{"compound": "CoCuSe₂", "space_group": "P4̄m2, tetragonal", "method": "optB88-vdW", "remark": "not the ground state", "unit-cell volume [Å³]": 79.75, "number of formula units Z": 1}